PBEsol+DMFT gives Fe₂Ga₅Ti (No. 139) a Sommerfeld coefficient γ of 122.88 mJ/(mol K²).

PBEsol+DMFT predicts that Ir₃Ni (No. 123) has a Sommerfeld coefficient γ of 11.148 mJ/(mol K²).

PBEsol+DMFT predicts that a thin (110)-oriented layer of FeIr₄Zn (about 8 Å thick, with Os for the outermost Fe) has a Sommerfeld coefficient γ of 17.832 mJ/(mol K²).

PBEsol+DMFT gives BaMoN₂ (No. 129) (on the lattice of BaSnN2) a Sommerfeld coefficient γ of 15.148 mJ/(mol K²).

PBEsol+DMFT gives Na2VS2F (C2/m) a Sommerfeld coefficient γ of 11.850 mJ/(mol K²).

PBEsol+DMFT predicts that α-Cr₂Ti has a Sommerfeld coefficient γ of 4.491 mJ/(mol K²).

PBEsol+DMFT gives CaMgRh₂Si₂ (No. 164) a Sommerfeld coefficient γ of 8.478 mJ/(mol K²).

PBEsol+DMFT gives Mo₂NiW (No. 139) a Sommerfeld coefficient γ of 9.800 mJ/(mol K²).